First-principles data

Formula	Space group	System	Functional	Result
Ag2CdSiTe2Se2	Fmm2	electrons	HSE06 + SOC	Seebeck coefficient at 900 K (doping 1e+18 per cm³) -392 μV/K; Seebeck coefficient at 900 K (doping 1e+19 per cm³) -215 μV/K; Seebeck coefficient at 900 K (doping 1e+20 per cm³) -110 μV/K
YNbO₄	P2/c	electrons as charge carriers	HSE06 + SOC	Seebeck coefficient at 900 K (doping 1e+18 per cm³) -785 μV/K; Seebeck coefficient at 900 K (doping 1e+19 per cm³) -586 μV/K; Seebeck coefficient at 900 K (doping 1e+20 per cm³) -389 μV/K; Seebeck coefficient at 900 K (doping 1e+21 per cm³) -197 μV/K
Sr₄SbNTe	Cmcm	electrons as charge carriers	HSE06 + SOC	Seebeck coefficient at 900 K (doping 1e+18 per cm³) -506 μV/K; Seebeck coefficient at 900 K (doping 1e+19 per cm³) -312 μV/K; Seebeck coefficient at 900 K (doping 1e+20 per cm³) -136 μV/K
Cs₂AgInCl₆ double perovskite	-	electrons as charge carriers	HSE06 + SOC	Seebeck coefficient at 900 K (doping 1e+18 per cm³) -480 μV/K; Seebeck coefficient at 900 K (doping 1e+19 per cm³) -285 μV/K; Seebeck coefficient at 900 K (doping 1e+20 per cm³) -115 μV/K